DFT results

compound & symmetry & case & functional & remark & result \\
\hline
RbAcSiS4 & P21/m & - & r²SCAN+rVV10 & - & energy above the convex hull 0.0 meV/atom; cohesive energy (E$_{coh}$) 4.85 eV/atom; volumetric mass density 4.06 g/cm³; ΔH$_f$ (incl. SOC) -1.738 eV/atom \\
MnTiS$_4$ & C2/m, #12 & - & HSE06 & - & calculated band gap 0.31 eV \\
Au$_3$Cd$_5$ & C2/c, #15 & Sn atom occupying a Cd lattice site (SnCd) (6-fold site), 1/20 substitution & PBEsol & doubtful & density of states within about 0.4 eV of the Fermi energy 0.245 states/eV per atom \\
La$_5$PtAg$_2$ & Pbam, #55 & - & r²SCAN & - & average QTAIM charge of La 1.10 e; average QTAIM charge of Pt -2.33 e; average QTAIM charge of Ag -1.59 e \\
Ga$_3$Al$_5$As$_8$ & Cm, #8 & neutral Al monovacancy (VAl) (site 2 of 4), 32-atom supercell, referenced to the pure elements & MACE-MPA-0 (machine-learned potential) & - & E$_f$ 3.11 eV \\
CaCu$_2$S$_2$ & P$\bar{3}$m1, #164 & Cu monovacancy (VCu), under the most favorable growth conditions for the defect & r²SCAN with HSE06 band edges & - & formation energy (charge 0, Fermi level at VBM) 0.80 eV; formation energy (charge -1, Fermi level at VBM) 0.87 eV \\
BaS$_3$ & P$\bar{4}$2$_1$m, #113 & Cl atom occupying a S lattice site (ClS), site multiplicity 4, Wyckoff letter e, coordinates 0.18 0.68 0.48 & r²SCAN+rVV10 with HSE06 band edges & - & full width at half maximum of the emission band at room temperature for electron capture at charge 0 0.39 eV \\
Ag$_3$Ga$_8$Al$_2$ & C2/m, #12 & - & r²SCAN & - & interband imaginary permittivity ε″ at 0.5 eV 137; interband imaginary permittivity ε″ at 0.75 eV 99; interband imaginary permittivity ε″ at 1 eV 77; interband imaginary permittivity ε″ at 1.25 eV 64; interband imaginary permittivity ε″ at 1.5 eV 51; interband imaginary permittivity ε″ at 2 eV 31 \\
Mg$_{14}$NbZn & Amm2, #38 & - & r²SCAN & - & magnetic moment per atom 0.00 μB per atom \\
RbCd(CO3)F & P-6c2 & - & r²SCAN & - & electron Fröhlich parameter α$_e$ 3.35; polaron binding energy for electrons 146 meV; polaron mass for electrons 1.2 m_e; mean LO phonon frequency ω$_{LO}$ 42 meV \\
Sc$_2$Co$_{12}$Ge$_7$ & P$\bar{6}$, #174 & - & r²SCAN & - & magnetic moment per atom 0.00 μB per atom \\
Mg$_2$Si$_2$AsP$_3$ & C2, #5 & - & r²SCAN & - & single-crystal elastic constant C44 44.4 GPa; single-crystal elastic constant C55 30.2 GPa; single-crystal elastic constant C66 51.1 GPa; single-crystal elastic constant C15 -23.5 GPa; single-crystal elastic constant C25 5.1 GPa; single-crystal elastic constant C35 6.3 GPa \\
Fe11Co7Al2 & P4/mmm & - & r²SCAN & the magnetic order is undecided & magnetic moment per atom 2.02 μB per atom \\
Mg$_3$ZrPt$_4$ & Pmma, #51 & - & r²SCAN & - & average Bader volume of Mg 5.3 Å^3; average Bader volume of Zr 12.5 Å^3; average Bader volume of Pt 25.7 Å^3 \\
P$\bar{6}$m2 WC(10$\bar{1}$0) on a Fm$\bar{3}$m Cu(100) substrate & - & - & r²SCAN+rVV10 & - & work of separation 3.59 J/m²; minimum distance across the interface d$_{min}$ 1.91 Å; contact potential difference 0.938 eV \\
Sn$_4$S$_5$ & P2$_1$3, #198 & - & r²SCAN+rVV10 & - & ΔH$_f$ -0.42 eV/atom \\
FePS$_3$ & C2/m, #12 & - & RPBE & - & ΔH$_f$ -0.23 eV/atom \\
IrPt & I4$_1$/amd, #141 & - & PBEsol & - & density of states within about 0.2 eV of the Fermi energy 1.129 states/eV per atom; avg. Fermi velocity v$_F$ 4.549 10⁵ m/s \\
Al$_6$Ge$_5$ & R$\bar{3}$c, #167 & Ge 3d photoelectron line, reference: germanium, in space group 227 & r²SCAN & - & binding energy below the valence band edge 28.47 eV; core-level ΔE$_b$ -0.89 eV; core-level shift in the initial-state approximation -0.78 eV; final-state screening contribution to the chemical shift -0.11 eV \\
Sc2AgAu & P4/mmm & - & r²SCAN & - & unscreened Drude plasma frequency ħω_p 5.40 eV; minimum unscreened ħω_p over polarizations 5.30 eV; ħω of the lowest plasmon 11.52 eV; localised surface plasmon Q factor (−ε$_1$/ε$_2$) for 633 nm light 0.48; solar energy absorption of an opaque layer 41 %; light transmittance τ$_v$ of a 10 nm layer 58 % \\
Mo$_3$O$_7$F$_2$ & Amm2, #38 & - & r²SCAN & - & minimum plasma energy over polarizations 2.05 eV; second-largest principal plasma energy ħω_p as a fraction of the largest 0.76; α$_{sol}$ (flat surface) 52 %; localised surface plasmon Q factor (−ε$_1$/ε$_2$) for 555 nm light 0.00; power reflection coefficient at 555 nm 15 % \\
Ag$_2$CuSiTe$_4$ & I$\bar{4}$, #82 & - & r²SCAN+rVV10 & - & shear modulus G 11.1 GPa; modulus of elasticity 31.3 GPa; Poisson ratio 0.40; volumetric mass density 6.01 g/cm³; inverse volume compressibility 54.1 GPa; universal elastic anisotropy index 1.6 \\
NpBr3 & P63/m & - & r²SCAN+U & - & magnetization 0.38 T \\
YbGaAl & P6$_3$/mmc, #194 & - & r²SCAN & - & main component V$_{zz}$ of the EFG tensor at Ga 5.39 ×10²¹ V/m²; η$_Q$(Ga) 0.00; abs(C$_Q$) for Ga 22.3 MHz; highest Ga NQR frequency 11.2 MHz; main component V$_{zz}$ of the EFG tensor at Al 2.46 ×10²¹ V/m²; η$_Q$(Al) 0.00 \\
Sc$_4$Te$_3$Se & Cmmm, #65 & - & r²SCAN & - & average volume per atom 24.2 Å^3/atom \\
CdHg3Te4 & Pmn21 & -2.25% biaxial strain in the (001) plane & M06-SX & - & calculated band gap 0.45 eV \\
La$_2$Pt$_9$Zn & Cmmm, #65 & - & r²SCAN & - & La 5d projected DOS at the Fermi level (states/eV per La atom) 0.24; La 4f projected DOS at the Fermi level (states/eV per La atom) 0.050; Pt 5d projected DOS at the Fermi level (states/eV per Pt atom) 0.37; Zn 3d projected DOS at the Fermi level (states/eV per Zn atom) 0.010 \\
PbBi$_4$Ta$_2$O$_{11}$Te & Ima2, #46 & - & r²SCAN with the gap of HSE06, with independent particles & - & extinction coefficient k of the film at 248 nm 1.43; film RI at 248 nm 2.77 \\
alpha-GaO(OH) & Pnma, #62 & absolute temperature 300 K & r²SCAN & - & median speed of heat-carrying phonons along the lowest-κ direction 2.8 km s⁻¹; median lifetime of the phonons responsible for heat conduction along the hardest heat-flow direction 13 ps \\
Bi$_3$AsTe$_3$ & P2$_1$/m, #11 & - & r²SCAN + spin-orbit coupling & The undoped crystal's own electrons and holes change the coefficient by 10 μV/K or more up to 10²⁰ per cm³ at 300 K, up to 10²¹ at 600 K and up to 10²¹ at 900 K, and the second set's often at heavier doping and lower temperature too. Those values, of which some even have their sign reversed, hang on the overlap, and on giving electrons and holes the same relaxation time. r2SCAN can close a real gap. HSE06 gives these bands no gap & undoped electrical conductivity over relaxation time at room temperature 9.5 ×10¹⁸ per Ω m s; undoped electrical conductivity over relaxation time at 600 K 17 ×10¹⁸ per Ω m s; undoped electrical conductivity over relaxation time at 900 K 28 ×10¹⁸ per Ω m s \\
bixbyite Y$_2$O$_3$ & - & Cu$_{i}$ diffusion, q=+1 & CCSD(T) embedded in RPA+ & The test that the top is a first-order saddle didn't settle; this method missed its lab check & migration energy for three-dimensional diffusion 0.81 eV \\
C$_7$H$_3$F$_3$O$_2$ & P2$_1$/c, #14 & - & r²SCAN+rVV10 shifted to the HSE06 gap & - & n(0) 1.75; ε$_∞$ 3.05; refractive index at 589 nm 1.79; optical anisotropy Δn in the long-wavelength limit 0.345; 589 nm birefringence 0.394; V$_d$ 20 \\